Task: estimate the DFT-LDA result for hexagonal MnNi2Sb (P63/mmc) (remark: another spin order may be lower).
Answer: total magnetic moment 3.90 μB per formula unit

Q: What does r2SCAN meta-GGA give for monoclinic MnZnAs (P21/m)?
A: The magnetic moment is 0.00 μB/formula unit.

Task: estimate the r2SCAN meta-GGA result for tetragonal CoMnSe2 (I-42d).
Answer: net magnetic moment 2.0 μB/formula unit

Q: What does HSE06 hybrid DFT give for orthorhombic Y3AlO6 (Cmc21)?
A: The total spin moment is 0.00 μB per formula unit.

Q: What does r2SCAN+U give for tetragonal LiCuPO4 (I-4)?
A: The magnetic moment is 1.00 μB per formula unit.

Task: estimate the r2SCAN+rVV10 result for orthorhombic SrNbSe3 (Pnma).
Answer: magnetic moment 0.00 μB/formula unit

Q: What does r2SCAN meta-GGA give for RuCo3Ni2 (P3m1) (remark: another spin order may be lower)?
A: The total spin moment per formula unit is 7.11 μB.

Task: estimate the HSE12s result for MnRu2Bi (Immm) (remark: another spin order may be lower).
Answer: magnetic moment per formula unit 4.42 μB

Task: estimate the MS0 result for Nb2TiVS5O3 (Cm) (remark: another spin order may be lower).
Answer: total magnetic moment 2.04 μB per formula unit

Q: What does r2SCAN+rVV10 give for InGeSe3 (R-3)?
A: The net moment per formula unit is 0.00 μB.

Q: What does r2SCAN meta-GGA give for cubic Sc3Ni6Ge2 (Im-3m)?
A: The total spin moment per formula unit is 0.00 μB.

Q: What does PBE+U give for tetragonal LaFeGa2O6 (I-42m) (remark: another spin order may be lower)?
A: The total magnetic moment per formula unit is 5.0 μB.